compound  space group  method  result
KLaSi(CN2)4  P21212, no. 18  r2SCAN  powder d 0.94 pm/V; largest d with pump and harmonic polarised alike 1.29 pm/V; Miller ratio 0.110 pm/V
KB21H18  C2  r2SCAN  powder d 0.14 pm/V; largest d with pump and harmonic polarised alike 0.20 pm/V; Miller ratio 0.018 pm/V
ZrOSe  P213, no. 198  r2SCAN  powder d 31.4 pm/V; largest d with pump and harmonic polarised alike 42.9 pm/V; refractive index 2.865; Miller ratio 0.084 pm/V
Be2GeSiAs4  I-4  r2SCAN  powder d 36.3 pm/V; largest d with pump and harmonic polarised alike 49.5 pm/V; Miller ratio 0.044 pm/V
Sr3Ga3NbSi2O14  P321  r2SCAN  powder d 0.63 pm/V; largest d with pump and harmonic polarised alike 0.91 pm/V; Miller ratio 0.051 pm/V
HfTiO4  P1  r2SCAN  powder d 2.22 pm/V; largest d with pump and harmonic polarised alike 3.93 pm/V; Miller ratio 0.027 pm/V
CaAg2SiSe4  I222  r2SCAN  powder d 3.53 pm/V; largest d with pump and harmonic polarised alike 4.82 pm/V; Miller ratio 0.016 pm/V